Al2Cu [P4/mmm] by DFT (PBE) => unit-cell volume (3 atoms) 48.88 Å³